First-principles data

- Ir6Pb5Ge [R32]: DFT-PBEsol conventional cell volume (hexagonal axes, Z = 3) 717.7 Å³
- tetragonal dimolybdenum boride: DFT-r2SCAN conventional cell volume (12 atoms) 146.2 Å³
- tetragonal ScDySb [P4/nmm, #129]: r2SCAN+rVV10 conventional cell volume (6 atoms) 151.2 Å³
- orthorhombic AlMgLaS4 [Ama2, #40]: DFT-r2SCAN conventional cell volume 641.5 Å³, number of formula units Z 4
- Fe5PtNi4 [Pmmm]: MACE-MPA-0 (machine-learned potential) conventional cell volume 120.0 Å³, number of formula units Z 1, volume per atom 12.00 Å³
- Sc2S3 [R-3c]: SevenNet-0 (machine-learned potential) conventional cell volume (hexagonal axes) 644.3 Å³, number of formula units Z 6, volume per atom 21.48 Å³
- monoclinic scandium orthoniobate [Pc, #7]: DFT (LDA) conventional cell volume 125.2 Å³, number of formula units Z 2
- hexagonal GaInSe2 [P-6m2, #187]: PBE+D3(BJ) conventional cell volume (8 atoms) 213.8 Å³, volume per atom 26.72 Å³
- trigonal boron monosulfide [P-3m1, #164]: DFT (LDA) conventional cell volume (4 atoms) 54.41 Å³
- orthorhombic Ti3S [Cmcm, #63]: DFT (LDA) conventional cell volume (16 atoms) 227.7 Å³
- trigonal Sn2BiAuCu [P3m1, #156]: HISS conventional cell volume 117.1 Å³, number of atoms in the cell 5
- trigonal La6Ca2O9 [P-3m1, #164]: DFT-r2SCAN conventional cell volume 326.6 Å³, number of atoms in the cell 17